First-principles data

- Li4Ni3Fe(PO4)4 [Pm, No. 6]: r2SCAN+U electrons per atom (filled shells, O 2p) 5.1, band centre from the valence band top (filled shells, O 2p) -4.83 eV